Computed values

With LDA, we obtain for orthorhombic bismuth metasilicate [No. 36] a conventional cell volume (Z = 4) of 427.7 Å³.
With r²SCAN+SOC, we obtain for AuMoZr2 [No. 123] a cell volume V of 76.54 Å³ and a number of atoms in the cell of 4.
With PET-OMAD-S (machine-learned potential), we obtain for CaYIr2Rh2 [Imm2] a cell volume (12 atoms) of 207.5 Å³.
With PET-MAD-S 1.6 (machine-learned potential), we obtain for B1 magnesium oxide a unit cell volume of 74.23 Å³ and a number of atoms in the cell of 8.
Calculations on Cl4RbTl [No. 88] with r²SCAN+rVV10 yield a unit cell volume (24 atoms) of 762.5 Å³.
With r²SCAN+rVV10, we obtain for Bi2Na8Te [No. 71] a unit cell volume (Z = 2) of 627.9 Å³ and a volume per atom of 28.54 Å³.
With SevenNet-0 (machine-learned potential), we obtain for Cu2NNi2 [No. 123] a cell volume V (Z = 1) of 53.35 Å³.
Calculations on CoNSr2 [No. 123] with r²SCAN+rVV10 yield a unit cell volume (Z = 1) of 100.1 Å³ and a volume per atom of 25.02 Å³.